When Ni₆RhPt₃ (#11) is calculated with r2SCAN, the plasma frequency is 4.60 eV, the rms Fermi velocity is 3.13 ×10⁵ m/s, the resistivity times mean free path is 10.5 ×10⁻¹⁶ Ω m², the lowest plasma frequency is 4.53 eV, the highest plasma frequency is 4.72 eV and the resistivity times mean free path along best axis is 10.1 ×10⁻¹⁶ Ω m².
We ran r2SCAN on NaBa3Pu2O9 (Cm) and found that its calculated least direct gap is 0.73 eV and its calculated band gap with spin-orbit coupling is 0.64 eV.